Computed values

## tetragonal Cu1 Pt6 W1 in P4/mmm
r2SCAN results
computed band-gap energy (incl. SOC): 0.00 eV